{"compound": "SiB₄P₃", "space_group": "P-43m, #215", "system": "spin-orbit: if heavy", "method": "linear response in r2SCAN", "electron-phonon interaction constant λ": 0.55}
{"compound": "Ba₃Pt₄In₄", "space_group": "Immm, #71", "method": "linear response in PBEsol", "electron-phonon interaction constant λ": 0.32}